First-principles data

r²SCAN run on NaLiS in P4/nmm finished: volume = 17.4 Å³ per atom
LDA run on trigonal Pb7Ge9 in No. 156 finished: density of states within about 0.4 eV of the Fermi level = 0.303 states/eV per atom
HSE06 run on monoclinic Sn2GeF8 in No. 12, (100) surface plane, Sn-terminated, with 3 F beneath, from the bulk band edges finished: surface electron affinity = 2.23 eV
r²SCAN run on monoclinic Ba4LaPt3O12 in No. 12 (remark: metallic, and in good metals electrons carry most of the heat) finished: bulk over shear modulus = 2.90, longitudinal sound speed = 4.42 km/s, transverse sound speed = 2.15 km/s, mean sound speed = 2.42 km/s, Debye temperature = 287 K, minimum lattice thermal conductivity = 0.77 W/(m K)
r²SCAN run on Ti2Ta2Pt in I4/mmm finished: unscreened plasma energy of free electrons = 5.10 eV, least unscreened plasma energy over polarisations = 3.45 eV, lowest plasmon = 13.52 eV, plasmonic quality −ε1/ε2 at 633 nm = 0.47, sunlight absorbed by an opaque piece = 35 %, daylight through a 10 nm film = 22 %
r²SCAN run on orthorhombic Ni5Rh6Pt in No. 65 finished: electrons per atom (filled shells, Ni 3d) = 8.7, band centre from the Fermi level (filled shells, Ni 3d) = -2.30 eV, electrons per atom (filled shells, Rh 4d) = 8.3, band centre from the Fermi level (filled shells, Rh 4d) = -2.96 eV, electrons per atom (filled shells, Pt 5d) = 8.9, band centre from the Fermi level (filled shells, Pt 5d) = -3.94 eV
RS-DDH run on rhombohedral RbRuF6 in No. 166 finished: magnetic moment = 0.38 μB per atom
MACE-MPA-0 (machine-learned potential) run on cubic MgHfPtZn in No. 216, +1.5% (001) biaxial strain finished: lowest optical phonon at the zone centre (negative if imaginary) = 84.18 cm⁻¹
r²SCAN run on triclinic Gd2Ge2O7 in No. 2 finished: electrons per atom (filled shells, Gd 5d) = 1.1, band centre from the valence band top (filled shells, Gd 5d) = -2.75 eV, electrons per atom (filled shells, Gd 4f) = 7.1, band centre from the valence band top (filled shells, Gd 4f) = -2.37 eV, electrons per atom (filled shells, Ge 4s) = 0.5, band centre from the valence band top (filled shells, Ge 4s) = -6.90 eV
r2SCAN+rVV10 run on orthorhombic AuTl2Bi in No. 63 finished: volume = 27.0 Å³ per atom
r²SCAN run on rhombohedral Co4AlGe3 in No. 146 finished: nearest neighbours (Co–Ge) = 2.34 Å, nearest neighbours (Co–Al) = 2.41 Å
r2SCAN with HSE06 band edges run on beta-Mg2Si, point defect V_Mg, in the growth limit that most favours this defect finished: formation energy with Fermi level at valence band top (charge 0) = 2.04 eV, formation energy with Fermi level at valence band top (charge -1) = 2.07 eV, formation energy with Fermi level at valence band top (charge -2) = 2.17 eV
r²SCAN run on Nb2B3 in Cmcm finished: absorption of a small sphere in water (400 to 700 nm) = 16 μm²/μm³, absorption of a small sphere in water (700 to 1350 nm) = 4.7 μm²/μm³
r2SCAN+rVV10 run on monoclinic C4H9NO in No. 14 finished: electrons per atom (filled shells, N 2p) = 4.1, band centre from the valence band top (filled shells, N 2p) = -4.65 eV
r²SCAN run on orthorhombic Ca2Pt6BP in No. 59 finished: plasma frequency = 2.80 eV, rms Fermi velocity = 3.91 ×10⁵ m/s, resistivity times mean free path = 27.3 ×10⁻¹⁶ Ω m², lowest plasma frequency = 2.54 eV, highest plasma frequency = 2.99 eV, resistivity times mean free path along best axis = 21.8 ×10⁻¹⁶ Ω m²
HSE06 run on D019 WIr3 in P63/mmc, Cd substituting for W, 1 in 6 finished: substitution energy = 1.43 eV